Simulation summary

Within r2SCAN+rVV10, Nd(NO3)3·6H2O [P-1] is found to have an electrons per atom (filled shells, O 2p) of 4.7 and a band centre from the valence band top (filled shells, O 2p) of -3.20 eV.
ZrAuZn4 [P6/mmm] was studied in r2SCAN meta-GGA, where its electrons per atom (filled shells, Zr 4d) equals 3.9, its band centre from the Fermi level (filled shells, Zr 4d) equals -2.16 eV, its electrons per atom (filled shells, Au 5d) equals 9.7, its band centre from the Fermi level (filled shells, Au 5d) equals -5.10 eV, its electrons per atom (filled shells, Zn 3d) equals 10 and its band centre from the Fermi level (filled shells, Zn 3d) equals -7.72 eV.